Simulation summary

ordered Ga0.5Al0.5As in No. 25 by r²SCAN => mass per unit volume 4.485 g/cm³, average nearest-neighbor distance ⟨dNN⟩ 2.454 Å, cell length a 4.013 Å, unit-cell edge length b 12.04 Å, lattice parameter c 5.667 Å, mean bond length between the As site and its 4 nearest neighbours 2.456 Å
COZr2 in No. 166 by HSE => theoretical Eg 0.00 eV